Task: estimate the the RPA on two polymorphs result for α-cristobalite gallium(III) phosphate.
Answer: correction by the RPA to the energy above the start 0.0 meV per atom, energy above the start by the RPA 0.0 meV per atom and lowering by the RPA of the energy above the start 0.0 meV per atom

Task: estimate the r2SCAN+rVV10 result for FrK2Cu3P2 (space group R-3m).
Answer: electron mass (in the ab plane) 0.38 m_e and electron mass (along c) 0.40 m_e

Task: estimate the r2SCAN+rVV10 result for Pt2GaSe5F (space group P-3m1).
Answer: net magnetic moment 0.00 μB/atom

Task: estimate the r2SCAN+rVV10 result for Li2PdCl5 (space group Cmcm).
Answer: interband ε2 (0.5 eV) 0.14, interband ε2 (0.75 eV) 0.51, interband ε2 (1 eV) 0.56, interband ε2 (1.25 eV) 0.55, interband ε2 (1.5 eV) 0.75 and interband ε2 (2 eV) 2.2

Task: estimate the AM05 result for Sc2Zn2O5 (space group P-3m1).
Answer: theoretical band gap 2.66 eV

Task: estimate the r2SCAN+rVV10 shifted to the HSE06 gap result for Tl3Ce2YSe6 (space group C2/m).
Answer: refractive index at long wavelengths 2.49, electronic permittivity 6.22, refractive index at 589 nm 2.63, birefringence at long wavelengths 0.030, birefringence at 589 nm 0.025 and onset of direct absorption at 1 per μm 2.42 eV

Q: What does r2SCAN give for a neutral Ho vacancy (V_Ho) in HoCuSb2 (space group P4/nmm) (Ho-rich)?
A: The unrelaxed formation energy is 3.83 eV and the change of net moment without 4f moments is 0.0 μB.

Q: What does r2SCAN+rVV10 with HSE06 band edges give for a film of Y2O3(110) on Si3Ge(112) [diamond structure (110)]?
A: The valence offset (film less substrate) is -4.11 eV and the conduction offset (film less substrate) is 0.74 eV.

Q: What does r2SCAN+U give for BaCr2PaO8 (space group P-1)?
A: The effective density of valence states at 300 K is 2.5e+20 per cm³, the distance to the next valence band of its spin is 0.01 eV and the distance to the valence top of the other spin is 2.10 eV.

Q: What does r2SCAN with HSE06 band edges give for Y-site Li (Li_Y) in cubic yttrium(III) oxide (space group Ia-3) (site 8a at 0 0 0, in the growth that favours it most)?
A: The formation energy with Fermi level at valence band top (charge +2) is 2.12 eV, the formation energy with Fermi level at valence band top (charge +1) is 3.04 eV, the formation energy with Fermi level at valence band top (charge -1) is 5.03 eV and the formation energy with Fermi level at valence band top (charge -2) is 6.65 eV.

Q: What does r2SCAN+rVV10 give for Tl2ThTe3 (space group C2/m)?
A: The electrons per atom (filled shells, Tl 6s) is 1.9, the band centre from the valence band top (filled shells, Tl 6s) is -4.70 eV, the electrons per atom (filled shells, Tl 6p) is 1.1, the electrons per atom (filled shells, Th 6d) is 2.4, the electrons per atom (filled shells, Th 5f) is 0.6 and the band centre from the valence band top (filled shells, Th 5f) is -1.32 eV.

Q: What does r2SCAN shifted to the HSE06 gap give for LiAc2SbO6 (space group C2/m)?
A: The onset of direct absorption at 1 per μm is 6.01 eV, the theoretical onset above band gap is 0.36 eV, the onset of direct absorption at 10 per μm is 6.40 eV, the direct absorption at 589 nm is 0.00 per μm and the efficiency of an ideal solar cell 0.5 μm thick by direct absorption is 0.0 %.

Q: What does PET-MAD-S 1.6 (machine-learned potential) give for Zr3Bi2Sb (space group Cmcm) (-4.5% uniaxial strain along [010])?
A: The energy relative to the unstrained cell is 22.10 meV/atom and the uniaxial stress, positive in tension is -6.854 GPa.

Q: What does r2SCAN+rVV10 give for CsZn2InCl6 (space group C2/c)?
A: The formation energy is -1.53 eV/atom.

Task: estimate the r2SCAN+rVV10 result for WSe2 monolayer contacted by Pd(110).
Answer: unrelaxed work of separation 1.399 J/m², spacing 2.299 Å and work function of the contact 4.767 eV

Q: What does r2SCAN give for Sc6SiTe5 (space group C2/m) (remark: metallic, and in good metals electrons carry most of the heat)?
A: The bulk over shear modulus is 1.62, the longitudinal sound speed is 4.57 km/s, the transverse sound speed is 2.66 km/s, the mean sound speed is 2.95 km/s, the Debye temperature is 301 K and the minimum lattice thermal conductivity is 0.65 W/(m K).

Task: estimate the r2SCAN + SOC result for LaCo2Si (space group Cmcm).
Answer: spin magnetisation 0.06 T

Task: estimate the r2SCAN result for the 193Ir nuclear gamma resonance (NGR) spectrum of Ca4IrSn (space group C2/c).
Answer: isomer shift against Ir metal (Ir) 1.58 mm/s

Task: estimate the r2SCAN+rVV10 result for glassy hafnium scandium silicon aluminum oxynitride (Sc/(Hf+Sc+Si+Al) = 0.23, Si/(Hf+Sc+Si+Al) = 0.14, Al/(Hf+Sc+Si+Al) = 0.05, N/(N+O) = 0.5) (remark: a learned potential made the glass).
Answer: harmonic heat capacity (100 K) 0.126 J/(g K), harmonic heat capacity (150 K) 0.191 J/(g K), harmonic heat capacity (200 K) 0.244 J/(g K), harmonic heat capacity (250 K) 0.285 J/(g K), harmonic heat capacity (300 K) 0.317 J/(g K) and harmonic heat capacity (400 K) 0.358 J/(g K)

Q: What does r2SCAN give for Na4Np3TcN8 (space group R-3m)?
A: The states at Fermi level with spin-orbit coupling is 0.25 per eV per atom.

Q: What does r2SCAN give for ScFe3Ge2 (space group P63/mmc)?
A: The unscreened plasma energy of free electrons is 4.08 eV, the least unscreened plasma energy over polarisations is 3.76 eV, the lowest plasmon is 17.36 eV, the plasmonic quality −ε1/ε2 at 633 nm is 0.20, the sunlight absorbed by an opaque piece is 42 % and the daylight through a 10 nm film is 27 %.

Task: estimate the r2SCAN+rVV10 result for TaB2(0001) with a Ti2AlC(0001) overlayer.
Answer: work of separation 7.50 J/m², shortest distance across 2.37 Å and contact potential -1.50 eV

Task: estimate the r2SCAN result for calcium-ferrite-type CaGa2O4 (space group Pnma).
Answer: nearest neighbours (Ga–O) 1.95 Å and nearest neighbours (Ca–O) 2.34 Å

Task: estimate the r2SCAN result for BaCaPt8B2 (space group P6/mmm).
Answer: nearest neighbours (Pt–B) 2.17 Å, nearest neighbours (Pt–Pt) 2.78 Å, nearest neighbours (Ca–Pt) 3.14 Å and nearest neighbours (Ba–Pt) 3.21 Å